DFT results

formula; space group; theory; remark; result
Cd6Zn4S6Te3Se; P1; PET-OMAD-S (machine-learned potential); -; "volume of the conventional unit cell 502.3 Å³; number of atoms in the cell 20"
FeCo; Amm2; HSE06; doubtful: it relaxed to a cell whose proportions differ from the given one's by over 8%; volume of the unit cell (12 atoms) 149.2 Å³
Zr3SnS8; Imm2; r²SCAN+D3(BJ)-ATM; -; "cell volume 548.1 Å³; number of formula units Z 2"
Zr3TaFe8; R3m; r2SCAN; -; "unit cell volume (hexagonal axes) 522.4 Å³; number of formula units Z 3"
brownmillerite-type Sr2In2O5; -; HSE06; -; "cell volume 559.8 Å³; number of atoms in the cell 36; volume per atom 15.55 Å³"
Ge2ZrSnO6; Pm; r2SCAN; -; "unit cell volume 140.4 Å³; number of formula units Z 1; volume per atom 14.04 Å³"
HfPtAu2; P4/mmm; LDA; -; volume of the unit cell (4 atoms) 67.93 Å³
Ca6Te5Se; C2/m; r²SCAN+rVV10; -; "volume of the conventional unit cell 741.6 Å³; number of formula units Z 2"
hexagonal DyFeO3; P63cm; r2SCAN; -; "unit-cell volume 372.6 Å³; number of formula units Z 6; volume per atom 12.42 Å³"
La2O2Te; I4/mmm; r2SCAN; -; "cell volume V 224.6 Å³; number of atoms in the cell 10"
monoclinic NaSbS2; C2/c; PBE; -; "conventional cell volume 397.0 Å³; number of atoms in the cell 16"
IrCo4Pt; P-3m1; PBEsol; -; unit cell volume (6 atoms) 72.78 Å³
NaRu2O4; Pnma; r2SCAN; -; "cell volume V 297.4 Å³; number of formula units Z 4"
Cu3SbSe4; Fmm2; PET-OMat-S (machine-learned potential); -; "conventional cell volume 744.9 Å³; number of atoms in the cell 32"
LuSc3O6; Pcca; r2SCAN; -; "unit cell volume 990.4 Å³; number of atoms in the cell 80; volume per atom 12.38 Å³"
Mg2GeSiO6; R3; PBE; -; conventional cell volume (hexagonal axes, 30 atoms) 286.5 Å³